{"formula": "HfNi2Pt", "sg": "Cmcm", "xc": "r²SCAN", "distance to the convex hull [meV/atom]": 0.0, "atomization energy per atom [eV per atom]": 6.09, "DOS(EF) [per eV per atom]": 0.23, "bare Sommerfeld coefficient [mJ/(mol K²)]": 2.16, "ρ [g/cm3]": 14.74, "formation energy with SOC [eV per atom]": -0.747}
{"formula": "Tl2PaPuSe4", "sg": "P2/m", "xc": "r2SCAN+rVV10", "distance to the convex hull [meV/atom]": 53, "atomization energy per atom [eV per atom]": 4.53, "DOS(EF) [per eV per atom]": 0.34, "bare Sommerfeld coefficient [mJ/(mol K²)]": 6.32, "ρ [g/cm3]": 8.42, "formation energy with SOC [eV per atom]": -1.222}
{"formula": "LaCuOTe", "sg": "P4/nmm", "case": "element: Cu", "xc": "a learned potential, harmonic, at constant volume, without any electrons' part, on a structure that the potential relaxed and DFT didn't", "MLIP harmonic CV(298 K) [J/(mol K)]": 91.6}
{"formula": "ScVGe", "sg": "I4/mmm", "case": "double counting: fixed, bands: r2scan, kelvin: 600", "xc": "r2SCAN+DMFT at 600 K with a fixed double counting", "proportion of states on the magnetic ions at the poorer edge of the DMFT band gap, defined as 0 if the gap is absent or set by a broad band [%]": 0.00, "electronic heat capacity coefficient by DMFT [mJ/(mol K²)]": 9.6}
{"formula": "MgIrIn4", "sg": "I4/mcm", "xc": "r²SCAN", "distance to the convex hull [meV/atom]": 0.0, "atomization energy per atom [eV per atom]": 3.33, "DOS(EF) [per eV per atom]": 0.40, "bare Sommerfeld coefficient [mJ/(mol K²)]": 5.64, "ρ [g/cm3]": 8.63, "formation energy with SOC [eV per atom]": -0.251}
{"formula": "FeCu6Zn5", "sg": "Cmmm", "xc": "r²SCAN", "distance to the convex hull [meV/atom]": 57, "atomization energy per atom [eV per atom]": 2.99, "DOS(EF) [per eV per atom]": 0.32, "bare Sommerfeld coefficient [mJ/(mol K²)]": 9.1, "ρ [g/cm3]": 8.54}
{"formula": "Rh2Ni3", "sg": "Immm", "case": "(0 0 1)-oriented surface, t_film = 6.4 Å", "xc": "PBEsol+DMFT", "linear specific heat coefficient γ [mJ/(mol K²)]": 60.45}
{"formula": "LaMoN2", "sg": "P4/mmm", "xc": "PBEsol+DMFT", "linear specific heat coefficient γ [mJ/(mol K²)]": 3.640}
{"formula": "TiMo", "sg": "Amm2", "xc": "r²SCAN", "distance to the convex hull [meV/atom]": 43, "atomization energy per atom [eV per atom]": 5.23, "DOS(EF) [per eV per atom]": 0.95, "bare Sommerfeld coefficient [mJ/(mol K²)]": 4.46, "ρ [g/cm3]": 7.50}
{"formula": "Ti8Cu3Ag", "sg": "P4/mmm", "xc": "r²SCAN", "distance to the convex hull [meV/atom]": 0.0, "atomization energy per atom [eV per atom]": 4.43, "DOS(EF) [per eV per atom]": 0.49, "bare Sommerfeld coefficient [mJ/(mol K²)]": 13.8, "ρ [g/cm3]": 6.02}
{"formula": "VWMoRu", "sg": "F-43m", "xc": "r²SCAN", "lowest zone-centre optic mode frequency (negative when imaginary) [cm⁻¹]": 128.3, "direction-averaged CLTE at 300 K [ppm/°C]": 6.306, "mean Gruneisen parameter ⟨γ⟩ (300 K)": 1.958, "Cp (300 K) [J/(mol K)]": 97.08, "absolute entropy at 298.15 K [J/(mol K)]": 125.96}
{"formula": "KNaTiO3", "sg": "C2/c", "xc": "r²SCAN", "vib. entropy (50 K) [J/(mol K)]": 9.6, "vib. entropy (100 K) [J/(mol K)]": 36.6, "vib. entropy (200 K) [J/(mol K)]": 90.6, "vib. entropy (298 K) [J/(mol K)]": 134.4, "vib. entropy (600 K) [J/(mol K)]": 226.2, "vib. entropy (1000 K) [J/(mol K)]": 300.0}
{"formula": "Ca7Mg3", "sg": "C2/m", "xc": "r²SCAN", "distance to the convex hull [meV/atom]": 39, "atomization energy per atom [eV per atom]": 1.99, "DOS(EF) [per eV per atom]": 1.15, "bare Sommerfeld coefficient [mJ/(mol K²)]": 27.0, "ρ [g/cm3]": 1.63, "experiment": "Ca7Mg3 (amorphous): density 1.6 g/cm³"}
{"formula": "amorphous titanium aluminum oxide (Al/(Ti+Al) = 0.18)", "xc": "r2SCAN+rVV10", "remark": "a learned potential made the glass", "S_vib at T = 300 K [k_B per atom]": 1.95, "phonon zero-point energy [meV/atom]": 77.5}
{"formula": "face-centered cubic Rh", "xc": "PBEsol+DMFT", "linear specific heat coefficient γ [mJ/(mol K²)]": 3.741, "experiment": "Sommerfeld coefficient 4.9 mJ/(mol K²) (fcc)"}
{"formula": "LaNiAgP2", "sg": "P4/nmm", "xc": "r²SCAN", "distance to the convex hull [meV/atom]": 12, "atomization energy per atom [eV per atom]": 4.57, "DOS(EF) [per eV per atom]": 0.27, "bare Sommerfeld coefficient [mJ/(mol K²)]": 3.15, "ρ [g/cm3]": 6.96}